Computed values

crystal; space group; theory; result
KInSe2; C2/c; r2SCAN+rVV10; C46 -0.4 GPa
CdBeTe2; Pmc21; r2SCAN+rVV10; "C44 20.1 GPa; C55 18.7 GPa; C66 19.6 GPa"
ZnMnRuO6; P42nm; r2SCAN+U; "C11 241 GPa; C12 196 GPa; C13 149 GPa; C33 388 GPa; C44 93.0 GPa; C66 173 GPa"
RhPt3Al4; R3; r²SCAN; "C11 300 GPa; C12 152 GPa; C13 155 GPa; C33 289 GPa; C44 69.8 GPa; C14 -2.1 GPa"
Y3CoBi; P21/m; r2SCAN+rVV10; "C11 109 GPa; C12 48.0 GPa; C13 39.6 GPa; C22 89.8 GPa; C23 47.9 GPa; C33 106 GPa"
rock-salt ScSe; Fm-3m; r²SCAN; "C11 211 GPa; C12 27.2 GPa; C44 26.2 GPa"
YNiCu2Zn; Imm2; r²SCAN; "C44 40.2 GPa; C55 39.7 GPa; C66 26.3 GPa"
Mn4Ta2O9; Cc; r2SCAN+U; "C11 215 GPa; C12 117 GPa; C13 108 GPa; C22 275 GPa; C23 132 GPa; C33 283 GPa"